r²SCAN+U run on CaFe5O7 (space group Cmcm) finished: C11 = 278 GPa, C12 = 116 GPa, C13 = 133 GPa, C22 = 222 GPa, C23 = 112 GPa, C33 = 212 GPa
r²SCAN run on EuC10 (space group Im-3) finished: DOS at E_F = 0.049 per eV per atom
r²SCAN run on Li3SbO4 (space group P2/c) finished: incompressibility = 98 GPa
PBEsol with the coupling to phonons run on Ti10Ga3Sb3 (space group Fmm2) finished: Sommerfeld constant γ = 37.40 mJ/(mol K²)
r²SCAN run on Sc3CrC4 (space group P6_3/mmc) finished: largest local moment = 1.24 μB, magnetisation μ_0M = 0.00 T, magnitude of the spin polarisation P at the Fermi energy = 0.00 %, FM stabilisation energy against the most favourable competing order = -59 meV per magnetic atom
r²SCAN run on La2Ni2SbP (space group P-6m2) finished: DOS at E_F = 0.45 per eV per atom
r²SCAN+rVV10 run on rhombohedral Sb (space group R-3m), (01-12) surface, ending in Sb over Sb finished: change in distance of the outermost Sb atoms from the slab midplane on relaxation = -0.28 Å
GGA-PBEsol run on Rb2SrCd2O4 (space group C2/m), on the lattice of Rb2BaCd2O4 finished: lowest Γ-point phonon frequency excluding acoustic modes (imaginary reported as negative) = 58.76 cm^-1, average electronic part of the relative permittivity = 3.848, directionally averaged long-wavelength refractive index = 1.962
r²SCAN run on NbSi (space group Pnma) finished: C44 = 107 GPa, C55 = 99.0 GPa, C66 = 153 GPa
HSE run on Sr2AlNbO6 (space group Fm-3m), tungsten on the niobium site (remark: further charges may be stable) finished: (1+/0) donor level above the valence band = 3.47 eV, (1+/0) donor level below the conduction band = 1.04 eV, (0/1-) acceptor level above the valence band = 4.05 eV, (0/1-) acceptor level below the conduction band = 0.47 eV
r²SCAN+U run on CaMnP2O7 (space group P-1) finished: rms vibrational amplitude of P in the a direction at 298 K = 0.079 Å, root mean square displacement (RMSD) of P along the crystallographic b axis at 298 K = 0.070 Å, root mean square atomic displacement (P, ∥ c, 298 K) = 0.073 Å, rms vibrational amplitude of O in the a direction at 298 K = 0.103 Å, root mean square displacement (RMSD) of O along the crystallographic b axis at 298 K = 0.092 Å, root mean square atomic displacement (O, ∥ c, 298 K) = 0.095 Å
HSE run on Cs3Cd2MnF9 (space group P-3m1) finished: calculated direct band gap = 4.05 eV